Simulation summary

crystal; space group; method; remark; result
InSnSe2; I4mm; r2SCAN+rVV10; -; "volume of the conventional unit cell 205.8 Å³; number of atoms in the cell 8"
orthorhombic Pd₄Ge; Cmmm; GGA-PBEsol; -; "volume of the conventional unit cell 154.7 Å³; number of atoms in the cell 10"
tetragonal Cd₂ZnBaO₄; P4/mmm; MACE-MPA-0 (machine-learned potential); -; "volume of the conventional unit cell 124.9 Å³; number of atoms in the cell 8"
In2Sn25S51; P3; HSE06+D3; -; "volume of the conventional unit cell 1694 Å³; number of atoms in the cell 78; volume per atom 21.72 Å³"
monoclinic VCs₄S₅; C2/m; r²SCAN; -; volume of the conventional unit cell (Z = 4) 1477 Å³
InAl2As3; P3m1; GGA-PBEsol; -; "volume of the conventional unit cell 147.6 Å³; number of atoms in the cell 6"
rhombohedral BiSb₃STe₅; R3m; LDA; -; volume of the conventional unit cell (hexagonal axes, 30 atoms) 905.4 Å³
BaRh3Sn2; P6/mmm; GGA-PBEsol; -; volume of the conventional unit cell (Z = 1) 123.1 Å³
tetragonal MnMgRb₂F₆; P4/mmm; mBEEF; not the ground state; volume of the conventional unit cell (Z = 1) 146.2 Å³
trigonal SnSi₇C₈; P3m1; GGA-PBEsol; -; volume of the conventional unit cell (16 atoms) 175.8 Å³
monoclinic Au₃K₃Br₈; C2/c; r2SCAN+rVV10; -; volume of the conventional unit cell (Z = 4) 1693 Å³
hexagonal Ni₃Rb₂S₄; P6₃/mmc; GGA-PBE; -; "volume of the conventional unit cell 432.4 Å³; number of formula units Z 2"
GeSi2; Imm2; LAK; -; "volume of the conventional unit cell 257.2 Å³; number of formula units Z 4"
Cd4Hg4SSeTe6; Pmm2; MACE-MPA-0+D3(BJ) (machine-learned potential); -; "volume of the conventional unit cell 529.7 Å³; number of formula units Z 1"
hexagonal ZnCuHf; P-6m2; r²SCAN; -; volume of the conventional unit cell (3 atoms) 47.12 Å³
trigonal BaSi2; P-3m1; LDA; -; "volume of the conventional unit cell (Z = 1) 71.90 Å³; volume per atom 23.97 Å³"
Ba5Nb2O9(O2); C2/c; HSE; -; "volume of the conventional unit cell 1167 Å³; number of formula units Z 4"
tetragonal Al₃MgBa; I-4m2; SevenNet-l3i5 (machine-learned potential); -; volume of the conventional unit cell (Z = 2) 251.4 Å³
tetragonal lithium zinc arsenide (LiZnAs); P4/nmm; HSE; -; "volume of the conventional unit cell (Z = 2) 105.5 Å³; volume per atom 17.58 Å³"
monoclinic hafnium titanate (HfTiO₄); P2₁/m; MACE-MPA-0 (machine-learned potential); -; volume of the conventional unit cell (12 atoms) 142.6 Å³
tetragonal Ta₄GeSi₇; P4mm; GGA-PBEsol; -; "volume of the conventional unit cell 174.9 Å³; number of formula units Z 1"
rock-salt germanium(II) telluride; -; r²SCAN; -; "volume of the conventional unit cell 214.9 Å³; number of formula units Z 4"
Hf3GeO8; I-42m; MS-PBEl; -; "volume of the conventional unit cell 260.1 Å³; number of formula units Z 2"
cubic lead(II) zirconate; -; PBEsol+U+SOC; -; "volume of the conventional unit cell 70.76 Å³; number of formula units Z 1"
tetragonal Zn₄CdSe₅; I-4m2; Stillinger-Weber (force field); -; "volume of the conventional unit cell 474.1 Å³; number of formula units Z 2; volume per atom 23.70 Å³"
tetragonal ThCs₂I₂Br₄; I4/mmm; HSE; -; volume of the conventional unit cell (Z = 2) 823.3 Å³
Y7TiGeW7O32; P1; r2SCAN+U; -; "volume of the conventional unit cell 600.5 Å³; number of atoms in the cell 48"
MgHf4N5; I4/m; r²SCAN; -; volume of the conventional unit cell (Z = 2) 226.8 Å³
PuHfO3; Pnma; r2SCAN+U; -; "volume of the conventional unit cell 271.8 Å³; number of formula units Z 4; volume per atom 13.59 Å³"
cubic AlNiP; F-43m; r²SCAN; -; "volume of the conventional unit cell (Z = 4) 159.6 Å³; volume per atom 13.30 Å³"
hexagonal Au₁₅Pt; P-6m2; r²SCAN; -; "volume of the conventional unit cell 278.7 Å³; number of atoms in the cell 16"
tetragonal MoTi₂Zr; P4/mmm; EAM (force field); doubtful: it relaxed to a cell whose proportions differ from the given one's by over 8%; volume of the conventional unit cell (Z = 1) 71.24 Å³